Calculated properties

Compound & Symmetry & Method & Incompressibility [GPa] \\
\hline
BaLa4Ti4O15 & No. 165 & DFT-r2SCAN & 167 \\